Simulation summary

Within r2SCAN+rVV10, Ba2SnSe2S2 in #11 (temp. 300 K) is found to have a lattice thermal conductivity of 0.71 W m-1 K-1, a κ_lat without phonon-isotope scattering of 0.71 W m-1 K-1, a lattice thermal conductivity κ_L for 100 nm grains of 0.58 W m-1 K-1, a lattice thermal diffusivity (D_lat) of 0.55 mm²/s, a volumetric heat capacity at constant volume of 1.28 MJ/(m³ K) and a heat-capacity-weighted anharmonic phonon linewidth as a percentage of frequency of 4.9.
Within r2SCAN meta-GGA, SrBi2O6 in #162 (temp. 600 K) is found to have a lattice thermal conductivity of 3.0 W m-1 K-1, a κ_lat without phonon-isotope scattering of 3.0 W m-1 K-1, a lattice thermal conductivity κ_L for 100 nm grains of 2.3 W m-1 K-1, a lattice thermal diffusivity (D_lat) of 1.2 mm²/s, a volumetric heat capacity at constant volume of 2.43 MJ/(m³ K) and a heat-capacity-weighted anharmonic phonon linewidth as a percentage of frequency of 3.0.
ordered Sr0.75Ca0.25Se in #65 (temp. 300 K) was studied in r2SCAN+rVV10, where its lattice thermal conductivity equals 9.1 W m-1 K-1, its κ_lat without phonon-isotope scattering equals 9.5 W m-1 K-1, its lattice thermal conductivity κ_L for 100 nm grains equals 5.6 W m-1 K-1, its lattice thermal diffusivity (D_lat) equals 6.7 mm²/s, its volumetric heat capacity at constant volume equals 1.37 MJ/(m³ K) and its heat-capacity-weighted anharmonic phonon linewidth as a percentage of frequency equals 0.80.
PbTi2O6 in #12 (temp. 600 K) was studied in r2SCAN meta-GGA, where its lattice thermal conductivity (κ_l) along [100] equals 2.7 W m-1 K-1, its κ_ph ∥ b equals 4.2 W m-1 K-1 and its lattice part of the thermal conductivity along c equals 2.8 W m-1 K-1.
perovskite PrScO3 (temp. 300 K) was studied in r2SCAN meta-GGA, where its lattice thermal conductivity equals 5.6 W m-1 K-1, its κ_lat without phonon-isotope scattering equals 5.6 W m-1 K-1, its lattice thermal conductivity κ_L for 100 nm grains equals 3.3 W m-1 K-1, its lattice thermal diffusivity (D_lat) equals 2.2 mm²/s, its volumetric heat capacity at constant volume equals 2.53 MJ/(m³ K) and its heat-capacity-weighted anharmonic phonon linewidth as a percentage of frequency equals 2.4.
CdGeN2 in #122 (temp. 300 K) was studied in r2SCAN meta-GGA, where its lattice thermal conductivity (κ_l) along [100] equals 28 W m-1 K-1, its κ_ph ∥ b equals 28 W m-1 K-1 and its lattice part of the thermal conductivity along c equals 25 W m-1 K-1.
KNiAsO4 in #148 (temp. 300 K) was studied in r2SCAN+U, where its lattice thermal conductivity (κ_l) along [100] equals 6.0 W m-1 K-1, its κ_ph ∥ b equals 6.0 W m-1 K-1 and its lattice part of the thermal conductivity along c equals 2.7 W m-1 K-1.
Mn2VS4 in P-1 (at 600 K) was studied in r2SCAN meta-GGA (remark: metallic, and in good metals electrons carry most of the heat; the lattice part leaves out scattering by electrons, so may be too high), where its lattice thermal conductivity equals 3.3 W m-1 K-1, its κ_lat without phonon-isotope scattering equals 3.3 W m-1 K-1, its lattice thermal conductivity κ_L for 100 nm grains equals 2.5 W m-1 K-1, its lattice thermal diffusivity (D_lat) equals 1.4 mm²/s, its volumetric heat capacity at constant volume equals 2.31 MJ/(m³ K) and its heat-capacity-weighted anharmonic phonon linewidth as a percentage of frequency equals 3.7.